Computed values

With r²SCAN+U, we obtain for MnTaNbO₆ (space group P4₂nm, tetragonal) a magnetic moment of 0.00 μB/atom. Calculations on Ti2Pt2GaSb (space group I-42d) with r²SCAN shifted to the HSE06 gap yield a computed E_onset − Eg of 0.36 eV, a lowest photon energy with direct absorption coefficient α_dir ≥ 10 μm⁻¹ of 2.13 eV, an α at 589 nm (direct transitions only) of 9.3 per μm and an ideal solar conversion efficiency of a 0.5 micron thick PV cell without phonon-assisted absorption of 20.7 %.